Calculated properties

At the HSE06 level, the hafnium 4f7/2 core state in monoclinic hafnium dioxide shows a binding energy from the valence band top of 13.65 eV.
At the r2SCAN+U level, the oxygen 1s core state in MgCrV(PO$_4$)$_2$F$_2$ (P$\bar{1}$, No. 2) shows a binding energy from the valence band top of 530.59 eV.
At the HSE06 level, the sulfur 2p3/2 core state in BaAg$_2$S$_2$ (P$\bar{3}$m1, No. 164) shows a binding energy from the valence band top of 160.12 eV.
According to HSE06, the gallium 2p3/2 core state in GaAlN$_2$ (Pmc2$_1$, No. 26) has a binding energy from the valence band top of 1112.10 eV.
According to HSE06, the niobium 3d5/2 core state in monoclinic fergusonite lutetium niobate has a binding energy from the valence band top of 202.89 eV.
At the r2SCAN level, the selenium 3d core state in MgZnSe$_2$ (P$\bar{4}$m2, No. 115) (reference: 2H-NbSe2, in space group 194) shows a binding energy from the valence band top of 52.98 eV, a binding energy shift of -0.12 eV, an initial state part of the shift of -1.16 eV and a screening part of the shift of 1.05 eV.
At the r2SCAN level, the phosphorus 2p core state in cadmium diphosphide (Pna2$_1$, No. 33) (reference: CoP, in space group 62) shows a binding energy from the valence band top of 128.47 eV, a binding energy shift of -1.03 eV, an initial state part of the shift of -1.52 eV and a screening part of the shift of 0.49 eV.
According to r2SCAN, the P 2p core level of CdInPS (R3m) (reference: CoP, in space group 62) has a binding energy from the valence band top of 127.41 eV, a binding energy shift of -2.09 eV, an initial state part of the shift of -2.51 eV and a screening part of the shift of 0.42 eV.
According to r2SCAN, the Te 3d core level of Bi2TeO6 (Cmce) (reference: NiTe2, in space group 164) has a binding energy from the valence band top of 575.36 eV, a binding energy shift of 2.74 eV, an initial state part of the shift of 1.19 eV and a screening part of the shift of 1.56 eV.
According to HSE06, the aluminum 2p3/2 core state in Hf$_2$Pd$_2$AlSb (I$\bar{4}$2d, No. 122) has a binding energy from the valence band top of 71.84 eV.
At the r2SCAN level, the Zr 3d core level of ZrO2 (Pca21) (reference: zirconium, in space group 194) shows a binding energy from the valence band top of 179.69 eV, a binding energy shift of 0.89 eV, an initial state part of the shift of -1.19 eV and a screening part of the shift of 2.08 eV.
According to HSE06, the Pb 4f7/2 core level of cubic PbZrO3 (Pm-3m) has a binding energy from the valence band top of 135.30 eV.
According to r2SCAN, the iridium 4f core state in skutterudite iridium triphosphide (Im$\bar{3}$, No. 204) (reference: iridium, in space group 225) has a binding energy from the valence band top of 62.08 eV, a binding energy shift of 1.28 eV, an initial state part of the shift of 0.44 eV and a screening part of the shift of 0.84 eV.
According to r2SCAN, the lead 4f core state in lead sulphide (Cmcm, No. 63) (reference: lead, in space group 225) has a binding energy from the valence band top of 136.93 eV, a binding energy shift of 0.03 eV, an initial state part of the shift of -0.82 eV and a screening part of the shift of 0.86 eV.
According to HSE06, the Ti 2p3/2 core level of TiSn3O8 (Immm) has a binding energy from the valence band top of 455.98 eV.
According to HSE06, the Bi 4f7/2 core level of KBiO3 (Pn-3) has a binding energy from the valence band top of 154.36 eV.